First-principles data

Calculations on AlCNSi (space group No. 156) with r2SCAN+rVV10 yield a total spin moment of 0.00 μB per formula unit.
Calculations on MnPd10 (space group No. 12) with AM05 yield a net moment of 5.30 μB per formula unit.
Calculations on HfNaO3Rb (space group No. 63) with r2SCANh yield a net magnetic moment of 0.00 μB per formula unit.
Calculations on Mg2NiN2 (space group Fmmm) with GGA-PBEsol (remark: doubtful: it relaxed to a cell whose proportions differ from the given one's by over 8%) yield a magnetic moment per formula unit of 0.00 μB.
Calculations on Ac3Si6N11 (space group P-421m) with r²SCAN yield a net magnetic moment of 0.00 μB/formula unit.
Calculations on Fe2LaLuO6 (space group No. 155) with LDA (remark: another spin order may be lower) yield a magnetic moment of 6.32 μB per formula unit.
With r2SCAN+rVV10, we obtain for MnNiPdSe6 (space group No. 149) (remark: not the ground state) a magnetic moment of 3.10 μB/formula unit.
Calculations on perovskite LaLuO3 with r²SCAN yield a magnetic moment of 0.00 μB/formula unit.
Calculations on stannite Cu2HgSnTe4 with r2SCAN+rVV10 yield a total spin moment of 0.00 μB per formula unit.
Calculations on Fe2Co2Al (space group R-3m) with HSE03 yield a total spin moment of 8.83 μB/formula unit.
Calculations on FeNi9PdPt (space group No. 99) with GGA-PBE (remark: another spin order may be lower) yield a total spin moment of 9.24 μB per formula unit.
With r²SCAN, we obtain for F6NaOsRb (space group No. 149) a magnetic moment of 2.00 μB per formula unit.